DFT results

Within LDA, SnGeO4 (Cmmm) is found to have a cell volume V of 125.6 Å³ and a number of formula units Z of 2.

Within MS0, Nb2Al (P63/mmc) is found to have a unit cell volume (Z = 2) of 102.3 Å³.

Zn7S2Te5 (R3m) was studied in PET-MAD-S 1.6 (machine-learned potential), where its cell volume (hexagonal axes, Z = 3) equals 1088 Å³.

BaRu2Ge2 (Fddd) was studied in r2SCAN, where its unit cell volume (40 atoms) equals 864.0 Å³ and its volume per atom equals 21.60 Å³.